Calculated properties

LaCu3Ni4O12 (Im-3, #204) by r²SCAN+U => zz component of the La electric-field-gradient tensor in its principal axis system 0.00 ×10²¹ V/m², zz component of the Cu electric-field-gradient tensor in its principal axis system -12.9 ×10²¹ V/m², (Vxx − Vyy)/Vzz at the Cu site 0.15, magnitude of e²qQ/h at the Cu site 68.7 MHz, highest Cu NQR frequency 34.5 MHz, zz component of the Ni electric-field-gradient tensor in its principal axis system -1.33 ×10²¹ V/m²
B2S2O9 (C2, #5) by r²SCAN+rVV10 => zz component of the B electric-field-gradient tensor in its principal axis system -1.16 ×10²¹ V/m², (Vxx − Vyy)/Vzz at the B site 0.05, magnitude of e²qQ/h at the B site 1.14 MHz, highest B NQR frequency 0.571 MHz, zz component of the S electric-field-gradient tensor in its principal axis system -5.68 ×10²¹ V/m², (Vxx − Vyy)/Vzz at the S site 0.21
Ba2MgSi2O7 (P-421m, #113) by r2SCAN => zz component of the Ba electric-field-gradient tensor in its principal axis system 7.31 ×10²¹ V/m², (Vxx − Vyy)/Vzz at the Ba site 0.82, magnitude of e²qQ/h at the Ba site 41.7 MHz, highest Ba NQR frequency 23.1 MHz, zz component of the Mg electric-field-gradient tensor in its principal axis system 2.10 ×10²¹ V/m², (Vxx − Vyy)/Vzz at the Mg site 0.00
Nb2Co3Ru3 (Pmmm) by r2SCAN => zz component of the Nb electric-field-gradient tensor in its principal axis system 0.94 ×10²¹ V/m², (Vxx − Vyy)/Vzz at the Nb site 0.19, magnitude of e²qQ/h at the Nb site 7.27 MHz, highest Nb NQR frequency 1.21 MHz
Ca2Cu3Ge2 (C2/m, #12) by r2SCAN => zz component of the Ca electric-field-gradient tensor in its principal axis system 1.56 ×10²¹ V/m², (Vxx − Vyy)/Vzz at the Ca site 0.19, magnitude of e²qQ/h at the Ca site 1.54 MHz, highest Ca NQR frequency 0.329 MHz, zz component of the Ge electric-field-gradient tensor in its principal axis system 11.3 ×10²¹ V/m², (Vxx − Vyy)/Vzz at the Ge site 0.74
SrMnRuP2 (I-4m2, #119) by r2SCAN => zz component of the P electric-field-gradient tensor in its principal axis system -1.98 ×10²¹ V/m², (Vxx − Vyy)/Vzz at the P site 0.02
ScRh4CuGa2 (P4/mmm, #123) by r2SCAN => zz component of the Cu electric-field-gradient tensor in its principal axis system 0.69 ×10²¹ V/m², (Vxx − Vyy)/Vzz at the Cu site 0.00, magnitude of e²qQ/h at the Cu site 3.67 MHz, highest Cu NQR frequency 1.83 MHz
Y8AsP3Te3 (R-3m, #166) by r²SCAN+rVV10 => zz component of the Te electric-field-gradient tensor in its principal axis system -4.21 ×10²¹ V/m², (Vxx − Vyy)/Vzz at the Te site 0.12
Y4Ni3Cu (Pmm2, #25) by r2SCAN => zz component of the Cu electric-field-gradient tensor in its principal axis system -4.70 ×10²¹ V/m², (Vxx − Vyy)/Vzz at the Cu site 0.70, magnitude of e²qQ/h at the Cu site 25.0 MHz, highest Cu NQR frequency 13.5 MHz
Hf3CoRh2 (P4/mmm) by r2SCAN => zz component of the Co electric-field-gradient tensor in its principal axis system 0.81 ×10²¹ V/m², (Vxx − Vyy)/Vzz at the Co site 0.00, magnitude of e²qQ/h at the Co site 8.22 MHz, highest Co NQR frequency 1.76 MHz, zz component of the Rh electric-field-gradient tensor in its principal axis system -2.83 ×10²¹ V/m², (Vxx − Vyy)/Vzz at the Rh site 0.00
Ag2GeSbSe4 (Pmn21, #31) by r²SCAN+rVV10 => zz component of the Ge electric-field-gradient tensor in its principal axis system 1.74 ×10²¹ V/m², (Vxx − Vyy)/Vzz at the Ge site 0.08, magnitude of e²qQ/h at the Ge site 8.24 MHz, highest Ge NQR frequency 1.37 MHz, zz component of the Sb electric-field-gradient tensor in its principal axis system -3.19 ×10²¹ V/m², (Vxx − Vyy)/Vzz at the Sb site 0.95
NaInTiCl6 (P312, #149) by r²SCAN+U+rVV10 => zz component of the Na electric-field-gradient tensor in its principal axis system 0.30 ×10²¹ V/m², (Vxx − Vyy)/Vzz at the Na site 0.00, magnitude of e²qQ/h at the Na site 0.754 MHz, highest Na NQR frequency 0.377 MHz, zz component of the In electric-field-gradient tensor in its principal axis system -0.173 ×10²¹ V/m², (Vxx − Vyy)/Vzz at the In site 0.00
C15H14N2O (P21, #4) by r²SCAN+rVV10 => zz component of the O electric-field-gradient tensor in its principal axis system -13.7 ×10²¹ V/m², (Vxx − Vyy)/Vzz at the O site 0.49, magnitude of e²qQ/h at the O site 8.50 MHz, highest O NQR frequency 2.44 MHz
RbAu(SeO4)2 (C2/m) by r2SCAN => zz component of the Rb electric-field-gradient tensor in its principal axis system 5.27 ×10²¹ V/m², (Vxx − Vyy)/Vzz at the Rb site 0.04, magnitude of e²qQ/h at the Rb site 17.0 MHz, highest Rb NQR frequency 8.51 MHz, zz component of the Se electric-field-gradient tensor in its principal axis system -12.0 ×10²¹ V/m², (Vxx − Vyy)/Vzz at the Se site 0.47
Ba2TaS4 (I4/mmm) by r²SCAN+rVV10 => zz component of the Ba electric-field-gradient tensor in its principal axis system -2.63 ×10²¹ V/m², (Vxx − Vyy)/Vzz at the Ba site 0.00, magnitude of e²qQ/h at the Ba site 15.0 MHz, highest Ba NQR frequency 7.51 MHz, zz component of the Ta electric-field-gradient tensor in its principal axis system 4.49 ×10²¹ V/m², (Vxx − Vyy)/Vzz at the Ta site 0.00
La2Cu2Zn (Cmmm, #65) by r2SCAN => zz component of the La electric-field-gradient tensor in its principal axis system 4.12 ×10²¹ V/m², (Vxx − Vyy)/Vzz at the La site 0.35, magnitude of e²qQ/h at the La site 20.5 MHz, highest La NQR frequency 4.34 MHz, zz component of the Cu electric-field-gradient tensor in its principal axis system 5.51 ×10²¹ V/m², (Vxx − Vyy)/Vzz at the Cu site 0.40